Calculated properties

[r2SCAN + SOC] Na3ReO5 (P3_121): r2SCAN gap with SOC = 2.86 eV
[r2SCAN + SOC] SrZrO3 (P4/mbm): r2SCAN gap with SOC = 3.81 eV
[r2SCAN + SOC] RbSb2F7 (P21/c): r2SCAN gap with SOC = 4.79 eV
[r2SCAN + SOC] Rb2PtS2 (Immm): r2SCAN gap with SOC = 1.52 eV
[r2SCAN + SOC] Ca3N2 (Ia-3): r2SCAN gap with SOC = 1.54 eV; vs observed: band gap 1.55 eV (α, anti-bixbyite)
[r2SCAN + SOC] Bi6ScNb3O18 (P1): r2SCAN gap with SOC = 2.87 eV
[r2SCAN + SOC] rhodium vanadate (I4_1md): r2SCAN gap with SOC = 0.36 eV
[r2SCAN + SOC] wurtzite-kesterite copper zinc silicon sulfide: r2SCAN gap with SOC = 2.12 eV; vs observed: Cu2ZnSiS4 (α, orthorhombic): band gap 3.04 eV
[r2SCAN + SOC] kotoite-type cadmium orthoborate: r2SCAN gap with SOC = 2.11 eV
[r2SCAN + SOC] SrCuSb (P6_3/mmc): r2SCAN gap with SOC = 0.00 eV
[r2SCAN + SOC] ThP2N4 (C2): r2SCAN gap with SOC = 2.31 eV
[r2SCAN + SOC] K3Sr3AlP4 (P6_3mc): r2SCAN gap with SOC = 1.45 eV
[r2SCAN + SOC] Tl4ThTe4 (C2/m): r2SCAN gap with SOC = 1.10 eV
[r2SCAN + SOC] Rb8Ga5H15 (Fd-3): r2SCAN gap with SOC = 3.23 eV
[r2SCAN + SOC] La2OS2 (P2_1/c): r2SCAN gap with SOC = 2.74 eV
[r2SCAN + SOC] CsPbBr2Cl (Cmcm): r2SCAN gap with SOC = 2.64 eV; vs observed: CsPbBr2Cl (phase not stated): band gap 2.57 eV (polycrystal)